Simulation summary

DFT (r2SCAN) run on beta-Zn₂BaAs₂ finished: absorption of a small sphere in water (400 to 700 nm) = 4.2 μm²/μm³, absorption of a small sphere in water (700 to 1350 nm) = 0.73 μm²/μm³
r²SCAN+rVV10 run on C₁₀H₁₄B₂Cl₄MnN₂O₄ [P1̄] finished: electrons per atom (filled shells, B 2p) = 1.2, band centre from the valence band top (filled shells, B 2p) = -6.48 eV, electrons per atom (filled shells, C 2p) = 2.6, band centre from the valence band top (filled shells, C 2p) = -5.97 eV, electrons per atom (filled shells, O 2p) = 4.9, band centre from the valence band top (filled shells, O 2p) = -5.83 eV
DFT (r2SCAN) run on NiZr₂Mg [P4mm] finished: reflectance (450 nm) = 58 %, reflectance (550 nm) = 58 %, reflectance (633 nm) = 62 %, reflectance (650 nm) = 62 %
DFT (r2SCAN) run on TaGe [P2₁3] finished: nearest neighbours (Ta–Ge) = 2.59 Å